{"formula": "Al2As7B3Ga2", "sg": "No. 119", "case": "S at the As position (site 1 of 4), x_S = 14.3%", "xc": "TASK", "computed gap between filled and empty levels [eV]": 0.000}
{"formula": "Al2As5B2Ga", "sg": "No. 160", "case": "Pb at the Ga position, on 1 of 4 sublattice sites", "xc": "r2SCAN+rVV10", "remark": "doubtful: the moment doesn't fit the electron count, so bands are partly filled on this k-mesh", "computed gap between filled and empty levels [eV]": 0.000}